DFT results

triclinic Pd₁₃Ga₂ [P-1] by DFT-r2SCAN => energy above the convex hull 24 meV/atom, cohesive energy (E_coh) 4.19 eV atom⁻¹, N(EF) 1.12 per eV per atom, γ_bare 39.6 mJ/(mol K²), volumetric mass density 11.4 g cm⁻³
hexagonal CaMg₁₅ [P-6m2] by DFT-r2SCAN => energy above the convex hull 37 meV/atom, cohesive energy (E_coh) 1.72 eV atom⁻¹, N(EF) 0.45 per eV per atom, γ_bare 17.0 mJ/(mol K²), volumetric mass density 1.77 g cm⁻³
hexagonal HfTi₄Sn [P6/mmm] by DFT-r2SCAN => energy above the convex hull 55 meV/atom, cohesive energy (E_coh) 4.90 eV atom⁻¹, N(EF) 0.34 per eV per atom, γ_bare 4.86 mJ/(mol K²), volumetric mass density 7.28 g cm⁻³, formation energy E_f calculated with spin–orbit coupling (SOC) -0.179 eV atom⁻¹
monoclinic BiScSe₃ [P2₁/m] by r²SCAN+rVV10 => vibrational entropy at 50 K 32.0 J/(mol K), vibrational entropy at 100 K 82.0 J/(mol K), vibrational entropy at 200 K 154.5 J/(mol K), vibrational entropy at 298 K 201.0 J/(mol K), vibrational entropy at 600 K 286.5 J/(mol K), vibrational entropy at 1000 K 350.0 J/(mol K)
Co2Ni3 [I4/mmm] by PBEsol+DMFT => Sommerfeld coefficient 114.55 mJ/(mol K²)
PtTi [P213] by PBEsol+DMFT => Sommerfeld coefficient 6.092 mJ/(mol K²)
rhombohedral PtTe [R-3m] by r²SCAN+rVV10 => heat capacity Cv at 50 K 21.8 J/(mol K), heat capacity Cv at 100 K 38.2 J/(mol K), heat capacity Cv at 200 K 46.4 J/(mol K), heat capacity Cv at 298 K 48.2 J/(mol K), heat capacity Cv at 600 K 49.4 J/(mol K), heat capacity Cv at 1000 K 49.8 J/(mol K) [lab value: PtTe (C2/m): heat capacity = 11.93 cal/(mol K) (298 K)]
orthorhombic TlAuSe [Pmma] by a learned potential, harmonic, at constant volume, on a structure that the potential relaxed and DFT didn't => harmonic heat capacity at 298 K by a learned potential 72.9 J/(mol K)